- Ti2NiPdAu2Al2 (P-4m2): r²SCAN cell volume V (Z = 1) 121.1 Å³
- Ag8Sn (I4/mmm): GFN1-xTB (tight binding) cell volume V (18 atoms) 330.1 Å³
- Co4GeSi (Pmc2_1): PBEsol cell volume V 128.0 Å³, number of formula units Z 2
- platinum diselenide (PtSe2) (Pa-3): r²SCAN cell volume V 236.9 Å³, number of atoms in the cell 12
- Cs2SiP2 (Ibam): PBEsol cell volume V (Z = 4) 638.1 Å³
- Ba5Ti3O10(O2) (P4/nmm): r2SCAN+rVV10 cell volume V 578.4 Å³, number of atoms in the cell 40
- NiTi2NbN5 (C2/m): r²SCAN cell volume V 349.6 Å³, number of formula units Z 4, volume per atom 9.710 Å³
- SrY2F8 (C2): HSE06 cell volume V 287.4 Å³, number of atoms in the cell 22, volume per atom 13.06 Å³